r²SCAN predicts that Sr2TeF2 (No. 139) (at 600 K) has a frequency at which the normalised accumulated lattice thermal conductivity reaches 50% of 59 cm⁻¹ and a frequency at which the normalised accumulated lattice thermal conductivity reaches 90% of 166 cm⁻¹.
r²SCAN predicts that La5O2NS4 (No. 12) (at 300 K) has a frequency at which the normalised accumulated lattice thermal conductivity reaches 50% of 46 cm⁻¹ and a frequency at which the normalised accumulated lattice thermal conductivity reaches 90% of 112 cm⁻¹.
r²SCAN gives PdCrTiO6 (P42nm) (at 600 K) a frequency at which the normalised accumulated lattice thermal conductivity reaches 50% of 88 cm⁻¹ and a frequency at which the normalised accumulated lattice thermal conductivity reaches 90% of 284 cm⁻¹.
r²SCAN+U+rVV10 predicts that Mn5O9F (No. 1) (at 300 K) has a frequency at which the normalised accumulated lattice thermal conductivity reaches 50% of 95 cm⁻¹ and a frequency at which the normalised accumulated lattice thermal conductivity reaches 90% of 233 cm⁻¹.
r²SCAN predicts that Ba2YAg5S6 (C2/m) (at 300 K) has a frequency at which the normalised accumulated lattice thermal conductivity reaches 50% of 35 cm⁻¹ and a frequency at which the normalised accumulated lattice thermal conductivity reaches 90% of 137 cm⁻¹.
r²SCAN gives silicon triboride (No. 74) (at 600 K) a frequency at which the normalised accumulated lattice thermal conductivity reaches 50% of 125 cm⁻¹ and a frequency at which the normalised accumulated lattice thermal conductivity reaches 90% of 376 cm⁻¹.
r²SCAN gives cotunnite hafnia (No. 62) (at 300 K) a frequency at which the normalised accumulated lattice thermal conductivity reaches 50% of 93 cm⁻¹ and a frequency at which the normalised accumulated lattice thermal conductivity reaches 90% of 365 cm⁻¹.
r²SCAN+rVV10 predicts that RbTbSe2 (No. 166) (at 600 K) has a frequency at which the normalised accumulated lattice thermal conductivity reaches 50% of 52 cm⁻¹ and a frequency at which the normalised accumulated lattice thermal conductivity reaches 90% of 104 cm⁻¹.